DFT results

Hf4CoAg (P4/mmm) by r²SCAN -> average partial charge on hafnium by Bader partitioning 0.61 e, average partial charge on cobalt by Bader partitioning -1.33 e, average partial charge on silver by Bader partitioning -1.11 e
ordered MgCu₂Si₀.₅Ge₀.₅S₃Se (Cm, monoclinic), under an applied pressure of 15 GPa by WC -> effective mass of electrons 0.34 mₑ
ZnP₂N₄ (I4̄, tetragonal) by HSE -> calculated electronic band gap 5.03 eV
ordered SnSe₁.₅S₀.₅ (Pmn2₁, orthorhombic) by r²SCAN+rVV10 -> K/μ 1.57, v_l 3.32 km s⁻¹, transverse sound velocity 1.95 km s⁻¹, mean sound velocity v_m 2.16 km s⁻¹, Debye temperature (Θ_D) 219 K, κ_ph,min 0.46 W/m·K
perovskite CaZrS3 (Pnma), N on S's site, site 4c at 0.46 0.25 0.63 by r²SCAN with HSE06 band edges -> E(3+/-) - E_VBM 0.43 eV, E_CBM - E(3+/-) 1.60 eV
Zn2Ga (Fd-3m) by r²SCAN -> average volume of zinc atoms by Bader partitioning 14.7 Å³, average volume of gallium atoms by Bader partitioning 18.7 Å³
BaZnP2O7 (P-1), O vacancy, site 2i at 0.07 0.89 0.3 by r²SCAN with HSE06 band edges -> ZPL (h⁺ capture at q = -1) 6.18 eV, Franck–Condon shift for hole capture at charge -1 1.50 eV, mean energy of the phonons coupled to hole capture by a centre of charge -1 58 meV, lower bound on the Huang–Rhys factor S for hole capture in charge state -1 25.8, ΔE_b (classical, nonradiative hole capture, q = -1) 3.64 eV, PL band maximum ħω_max for radiative capture of a VBM hole in charge state -1 4.68 eV
In₃Ga₄Ge₂ (indium gallium germanide) (P6̄2m, hexagonal) by r²SCAN -> Re(ε) at 633 nm -46, Im(ε) at 633 nm 41
Hg₃S₂F₂ (I2₁3, cubic) by r²SCAN -> ε(0) 22.9
LaAgW₂O₈ (lanthanum silver tungsten oxide) (C2/m, monoclinic) by r²SCAN -> 5d-projected electron count per W site in the occupied bands 3.1, normalized first moment of the occupied W 5d projected density of states about the VBM -4.47 eV, 2p-projected electron count per O site in the occupied bands 4.8, normalized first moment of the occupied O 2p projected density of states about the VBM -2.78 eV
KMg3AsTe2 (P63/mmc) by r²SCAN -> volumetric mass density 3.43 g cm⁻³, formation energy ΔE_cp relative to the most competing phases -10 meV/atom, cohesive energy of the solid 2.96 eV per atom
LiSb₃O₄Cl₂ (Amm2, orthorhombic) by PBE0 -> lowest Γ-point phonon frequency excluding acoustic modes (imaginary reported as negative) 77.27 cm-1
Ca₃Ni₃PdO₈ (calcium nickel palladium oxide) (R3̄m, rhombohedral), at a temperature of 300 K by r²SCAN+U -> Λ_median of heat-carrying phonons 55 nm, median phonon group velocity (heat-carrying modes) 3.6 km s⁻¹, median lifetime of the phonons responsible for heat conduction 15 ps
amorphous silicon aluminum titanium boron oxide (Al/(Si+Al+Ti+B) = 0.31, Ti/(Si+Al+Ti+B) = 0.19, B/(Si+Al+Ti+B) = 0.1) by r²SCAN+rVV10 (remark: a learned potential made the glass) -> specific mass 2.72 g cm⁻³
Mg-Pd-Sn compound MgPd₂Sn (Fm3̄m, cubic) by r²SCAN -> vibrational free energy at 50 K 24 meV/atom, vibrational free energy at 100 K 18 meV/atom, vibrational free energy at 200 K -6 meV/atom, vibrational free energy at 298 K -42 meV/atom, vibrational free energy at 600 K -196 meV/atom, vibrational free energy at 1000 K -459 meV/atom
cubic Th (111) on top of tetragonal CoF₂ (100) by r²SCAN+rVV10 -> minimum interfacial distance 2.29 angstrom, dipole potential step across the interface -1.27 eV
ordered Cd₀.₇₅Hg₀.₂₅Se (Pm3̄m, cubic) by HSE -> cell volume per atom 23.1 Å3/atom
Y-Mn-Al compound YMnAl₂ (Cmcm, orthorhombic) by r²SCAN -> unscreened plasma energy of the conduction electrons 3.63 eV, lowest principal unscreened plasma frequency 3.29 eV, lowest bulk plasmon energy 14.44 eV, plasmonic figure of merit −ε′/ε″ at 633 nm 0.06, percentage of solar radiation absorbed by an opaque slab 45 %, daylight transmittance of a 10 nm film 23 %
SrCO₃ (P2₁/m, monoclinic) by r²SCAN shifted to the HSE06 gap -> direct absorption onset at α = 1 μm⁻¹ 7.52 eV, calculated absorption onset relative to the band gap 1.00 eV, direct absorption onset at α = 10 μm⁻¹ 8.22 eV, direct optical absorption coefficient α at λ = 589 nm 0.00 per μm, ideal PCE at 0.5 μm absorber thickness (direct transitions only) 0.0 %
MoLaO₄Br (Pc, monoclinic) by r²SCAN -> average partial charge on lanthanum by Bader partitioning 2.23 e, average partial charge on molybdenum by Bader partitioning 2.78 e, average partial charge on oxygen by Bader partitioning -1.08 e, average partial charge on bromine by Bader partitioning -0.71 e
Ba₂NpMoO₆ (barium neptunium molybdenum oxide) (I4/m, tetragonal) by r²SCAN+U -> V_zz(Ba) -3.38 ×10²¹ V/m², asymmetry parameter of the electric field gradient at Ba 0.21, Ba quadrupolar coupling constant C_Q (absolute value) 19.3 MHz, Ba NQR frequency ν_NQR (highest line) 9.72 MHz, V_zz(Mo) -1.54 ×10²¹ V/m², asymmetry parameter of the electric field gradient at Mo 0.57
wurtzite-derived MoZn₃N₄ by time-dependent r²SCAN -> energy loss at the strongest EEL peak by time-dependent density functional theory 20.4 eV
3R-MoSeS (R3m), S on Mo's site by r²SCAN+rVV10 with HSE06 band edges -> 0–0 transition energy for electron capture starting from charge state 0 0.75 eV, reorganisation energy λ for electron capture by a centre of charge 0 0.03 eV, PL band maximum ħω_max for radiative capture of a CBM electron in charge state 0 0.71 eV, emission FWHM at 300 K for electron capture in charge state 0 0.10 eV
RhPdIn2 (P4/mmm), neutral Pd-on-Rh antisite, 32-atom cell, from the pure elements by GGA-PBEsol -> formation energy E_f -0.10 eV